Simulation summary

kermesite (antimony oxysulfide) in #2; r2SCAN with spin–orbit coupling; energy separation of the spin-split valence bands 0.00 meV; valence-band spin-splitting constant 0.00 eV Å; spin splitting of the conduction band 0.00 meV; coefficient α of the linear-in-k spin splitting in the conduction band 0.00 eV Å
K3NaSi4 in #14; r2SCAN with spin–orbit coupling; energy separation of the spin-split valence bands 0.00 meV; valence-band spin-splitting constant 0.00 eV Å; spin splitting of the conduction band 0.00 meV; coefficient α of the linear-in-k spin splitting in the conduction band 0.00 eV Å
Sr3P14 in #14; r2SCAN with spin–orbit coupling; energy separation of the spin-split valence bands 0.00 meV; valence-band spin-splitting constant 0.00 eV Å; spin splitting of the conduction band 0.00 meV; coefficient α of the linear-in-k spin splitting in the conduction band 0.00 eV Å
NH4(HCl)4Cl in I41/a; r2SCAN with spin–orbit coupling; energy separation of the spin-split valence bands 0.00 meV; valence-band spin-splitting constant 0.00 eV Å; spin splitting of the conduction band 0.00 meV; coefficient α of the linear-in-k spin splitting in the conduction band 0.00 eV Å
Ca2LaSbO6 in #148; r2SCAN with spin–orbit coupling; energy separation of the spin-split valence bands 0.00 meV; valence-band spin-splitting constant 0.00 eV Å; spin splitting of the conduction band 0.00 meV; coefficient α of the linear-in-k spin splitting in the conduction band 0.00 eV Å
K3La(BO3)2 in #58; r2SCAN with spin–orbit coupling; energy separation of the spin-split valence bands 0.00 meV; valence-band spin-splitting constant 0.00 eV Å; spin splitting of the conduction band 0.00 meV; coefficient α of the linear-in-k spin splitting in the conduction band 0.00 eV Å
C2H8N6NiS2 in #14; r2SCAN with spin–orbit coupling; energy separation of the spin-split valence bands 0.00 meV; valence-band spin-splitting constant 0.00 eV Å; spin splitting of the conduction band 0.00 meV; coefficient α of the linear-in-k spin splitting in the conduction band 0.00 eV Å
niobium oxynitride in #12; r2SCAN with spin–orbit coupling; energy separation of the spin-split valence bands 0.00 meV; valence-band spin-splitting constant 0.00 eV Å; spin splitting of the conduction band 0.00 meV; coefficient α of the linear-in-k spin splitting in the conduction band 0.00 eV Å
C15H15NO6S in P-1; r2SCAN with spin–orbit coupling; energy separation of the spin-split valence bands 0.00 meV; valence-band spin-splitting constant 0.00 eV Å; spin splitting of the conduction band 0.00 meV; coefficient α of the linear-in-k spin splitting in the conduction band 0.00 eV Å
Sr2ZnBiAs in #11; r2SCAN with spin–orbit coupling; energy separation of the spin-split valence bands 0.00 meV; valence-band spin-splitting constant 0.00 eV Å; spin splitting of the conduction band 0.00 meV; coefficient α of the linear-in-k spin splitting in the conduction band 0.00 eV Å
h-boron nitride; r2SCAN with spin–orbit coupling; energy separation of the spin-split valence bands 0.00 meV; valence-band spin-splitting constant 0.00 eV Å; spin splitting of the conduction band 0.00 meV; coefficient α of the linear-in-k spin splitting in the conduction band 0.00 eV Å
Sr2SnGeTe4 in #10; r2SCAN with spin–orbit coupling; energy separation of the spin-split valence bands 0.00 meV; valence-band spin-splitting constant 0.00 eV Å; spin splitting of the conduction band 0.00 meV; coefficient α of the linear-in-k spin splitting in the conduction band 0.00 eV Å